First-principles data

Cl3 Mn1 [Cc] was studied in r2SCAN+U, where its total spin moment equals 4.0 μB per formula unit.
Within r2SCAN+rVV10, Hg2 Te1 [P3$_{1}$21] is found to have a net moment of 0.00 μB/formula unit.
Within r2SCAN+rVV10, Co1 Cr1 O4 [Cmcm] (remark: other calculations of this phase find no net moment) is found to have a total spin moment per formula unit of 3.0 μB.
GdCoGe3 [Fmm2] was studied in GGA-PBEsol (remark: another spin order may be lower), where its magnetic moment per formula unit equals 6.87 μB.
Within HSE, MoTe2O7 [P21/c] is found to have a total magnetic moment of 0.00 μB per formula unit.
Within r²SCAN, N14 Re7 Zr2 [Cmcm] is found to have a M$_{tot}$ per f.u. of 0.00 μ_B.
Within r2SCAN+rVV10, S4 Sn1 Sr1 Zn1 [Ama2] is found to have a magnetic moment of 0.00 μB/formula unit.
Nb1 O4 Ru1 [Cmmm] was studied in WC, where its net magnetic moment equals 0.18 μB/formula unit.
Fe1 Ni4 [I4/m] was studied in r²SCAN, where its total magnetic moment equals 5.71 μB per formula unit.
Within HSE, Co3 Hf2 Zr1 [P4/mmm] (remark: doubtful) is found to have a total spin moment of 2.90 μB/formula unit.
Within HSEsol, Hg2CdZnS4 [I-42m] is found to have a total magnetic moment per formula unit of 0.00 μB.
Within r²SCAN, F8 In2 Zn3 [C2/m] is found to have a net moment per formula unit of 0.00 μB.
Within HSE06+D3, Ba2 Ga1 O3 P1 Zn1 [P4/nmm] is found to have a magnetic moment per formula unit of 0.00 μB.
Within HSE, Al6 Ba4 O13 [I$\bar{4}$3m] is found to have a net moment of 0.00 μB/formula unit.
Within r²SCAN, B1 Cs1 Sc1 Te2 Th1 [P3m1] (remark: the magnetic order is undecided) is found to have a magnetic moment of 0.00 μB per formula unit.
Be1 O5 Zn4 [Cmc2$_{1}$] was studied in r²SCAN, where its magnetic moment equals 0.00 μB per formula unit.
Within HSE, Cr1 N2 W1 [Cm] is found to have a net magnetic moment of 0.00 μB/formula unit.
Within r²SCAN, Ag1 P4 Sn3 [Pm$\bar{3}$m] is found to have a net magnetic moment of 0.00 μB/formula unit.
Cd1 F4 Ni1 [Cmmm] was studied in HSE (remark: other calculations of this phase find no net moment), where its total magnetic moment equals 2.00 μB per formula unit.
Cl1 Cr2 I1 S2 [Pmm2] was studied in vdW-DF-C09, where its net moment per formula unit equals 6.0 μB.
Al1 Li1 S2 [P$\bar{4}$m2] was studied in r²SCAN, where its magnetic moment equals 0.00 μB/formula unit.
Ba2 F6 H1 Na1 [C2/m] was studied in r²SCAN, where its magnetic moment equals 0.00 μB/formula unit.
Within r²SCAN, B4 Fe9 Ir3 [Pm] is found to have a magnetic moment of 24.27 μB per formula unit.
Cs1 Li1 O2 Zn1 [I$\bar{4}$m2] was studied in HSE, where its magnetic moment per formula unit equals 0.00 μB.